Calculated properties

DFT-HSE06 run on CaIrO₆Si (P3̄1c) finished: calculated band gap = 1.70 eV
DFT-r2SCAN run on InScY₂ (Imm2) finished: field gradient Vzz (Sc) = 2.95 ×10²¹ V/m², field gradient's asymmetry (Sc) = 0.03, quadrupole coupling size (Sc) = 15.7 MHz, highest NQR line (Sc) = 3.36 MHz, field gradient Vzz (In) = 2.08 ×10²¹ V/m², field gradient's asymmetry (In) = 0.99
DFT-r2SCAN run on AgO₂Tl (R3̄m) finished: mean Bader basin volume (Tl) = 15.8 Å³, mean Bader basin volume (Ag) = 23.1 Å³, mean Bader basin volume (O) = 13.1 Å³
SCAN+rVV10 run on MgZn3S2Se2 (R3m) (remark: doubtful: the cell isn't fully relaxed) finished: formation energy = -1.03 eV/atom